Simulation summary

formula, space group, method, net moment per formula unit [μB]
Li2NbO3, #167, DFT (r2SCAN), 1.00